DFT results

Q: What does r2SCAN+rVV10 give for CaPdO2 in P4/mmm, #123?
A: The density is 5.93 g/cm³, the energy above competing phases is 168 meV/atom, the cohesive energy is 4.94 eV/atom and the states at Fermi level is 0.40 per eV per atom.

Task: estimate the r2SCAN+rVV10 result for BaSr2PbS4 in Imma, #74.
Answer: energy above hull 24 meV/atom, cohesive energy 4.70 eV/atom, density 4.74 g/cm³ and formation energy with spin-orbit coupling -1.975 eV/atom

Task: estimate the r2SCAN+rVV10 result for GaGeI3 in Cmcm, #63.
Answer: quadrupole coupling size (Ge) 6.45 MHz and highest NQR line (Ge) 1.08 MHz

Q: What does r2SCAN+rVV10 give for C5H6ClN3O2 in P-1, #2?
A: The electron mass (at 36° from b) is 2.3 m_e, the electron mass (at 35° from the normal to the bc plane) is 8.4 m_e and the electron mass (at 5° from the normal to the ab plane) is 16 m_e.

Q: What does DFT-r2SCAN give for B2 rhodium aluminide in Pm-3m, #221 (+2% (111) biaxial strain)?
A: The lowest optical phonon at the zone centre (negative if imaginary) is 256.6 cm⁻¹.

Task: estimate the r2SCAN+rVV10 result for a (001)-oriented surface of Cs4Ba3Bi(CO3)4SeF3 in Pmm2, #25 (remark: may be polar).
Answer: surface energy 0.46 J/m2

Q: What does r2SCAN+U give for Mg2SnVO6 in P1, #1 (600 K)?
A: The lattice thermal conductivity is 4.7 W/(m K), the isotopically pure lattice thermal conductivity is 4.7 W/(m K), the lattice thermal conductivity in 100 nm grains is 3.6 W/(m K), the lattice thermal diffusivity is 1.3 mm²/s, the isochoric heat capacity is 3.63 MJ/(m³ K) and the heat capacity weighted anharmonic linewidth percent of frequency is 3.5.

Task: estimate the DFT-r2SCAN result for BaMgAg2Zn2 in P-3m1, #164.
Answer: unscreened plasma energy of free electrons 5.18 eV, least unscreened plasma energy over polarisations 2.56 eV, lowest plasmon 8.34 eV, plasmonic quality −ε1/ε2 at 633 nm 0.86, sunlight absorbed by an opaque piece 32 % and daylight through a 10 nm film 36 %